Formula & Symmetry & Functional & Result \\
\hline
Nb2Se3 & P21/m & GGA-PBEsol & cell volume 195.2 Å³; number of formula units Z 2 \\
Cs7CuPt4Br8Cl16 & Cmm2, No. 35 & HSEsol & volume of the conventional unit cell 2254 Å³; number of formula units Z 2; volume per atom 31.30 Å³ \\
Ni3Ta7O20 & C2/m, No. 12 & r²SCAN & volume of the conventional unit cell 681.0 Å³; number of atoms in the cell 60 \\
K3CuS2 & R-3c, No. 167 & HSEsol & volume of the conventional unit cell (hexagonal axes) 1070 Å³; number of atoms in the cell 36; volume per atom 29.71 Å³ \\
La4SnSiGe4 & P4/m, No. 83 & optPBE-vdW & cell volume V 260.8 Å³; number of formula units Z 1; volume per atom 26.08 Å³ \\
Ga8Al2N4As3P3 & Pm, No. 6 & GGA-PBEsol & cell volume 342.7 Å³; number of formula units Z 1 \\
K3SmGa3B12S12I & P6322, No. 182 & GGA-PBEsol & cell volume V (Z = 2) 1327 Å³ \\
Pd4Ni4Pt & I4/mmm, No. 139 & PET-OMat-S (machine-learned potential) & unit cell volume 242.8 Å³; number of atoms in the cell 18; volume per atom 13.49 Å³ \\
RbBaSb & P63/mmc, No. 194 & HSE & cell volume 243.6 Å³; number of formula units Z 2 \\
TaNb2C3 & I4/mmm & r²SCAN & cell volume V (Z = 2) 134.6 Å³; volume per atom 11.22 Å³ \\
rock salt magnesium sulphide & Fm-3m, No. 225 & BLYP+D3 & conventional cell volume 146.3 Å³; number of atoms in the cell 8; volume per atom 18.29 Å³ \\
Bi4SeS2 & R-3m, No. 166 & r²SCAN+rVV10 & cell volume V (hexagonal axes) 611.7 Å³; number of atoms in the cell 21; volume per atom 29.13 Å³ \\
RbHSe (rubidium hydrogen selenide) & P-1, No. 2 & MACE-MPA-0 (machine-learned potential) & cell volume V (6 atoms) 176.4 Å³ \\
InGaAl2P4 & I-4 & r²SCAN-L & volume of the conventional unit cell 344.4 Å³; number of formula units Z 2 \\
Sn4MgZnO6 & Pm, No. 6 & GGA-PBEsol & unit-cell volume 220.4 Å³; number of formula units Z 1 \\
SrInSnH & P3m1, No. 156 & SCAN+rVV10 & volume of the conventional unit cell 96.50 Å³; number of atoms in the cell 4 \\
Ag2HgSnSe3S & Cm, No. 8 & BEEF-vdW & conventional cell volume 465.2 Å³; number of atoms in the cell 16 \\
Si6CSn5 & C2 & GGA-PBEsol & unit cell volume (24 atoms) 554.4 Å³ \\
La2Pt3AuGa4 & P-4m2, No. 115 & r²SCAN & volume of the unit cell 198.8 Å³; number of atoms in the cell 10; volume per atom 19.88 Å³ \\
SrMg3In & P63mc, No. 186 & r²SCAN & unit-cell volume 830.4 Å³; number of atoms in the cell 30; volume per atom 27.68 Å³ \\
AgCo2AlO4 & C2/m, No. 12 & GGA-PBEsol & cell volume V (16 atoms) 165.8 Å³; volume per atom 10.37 Å³ \\
Au3Cu & P63/mmc & AM05 & unit cell volume 125.0 Å³; number of atoms in the cell 8; volume per atom 15.63 Å³ \\
defect chalcopyrite mercury gallium selenide & - & r²SCAN+rVV10 & unit cell volume 357.1 Å³; number of formula units Z 2 \\
TaAs (tantalum arsenide) & I41md, No. 109 & GGA-PBE & unit cell volume (8 atoms) 140.9 Å³ \\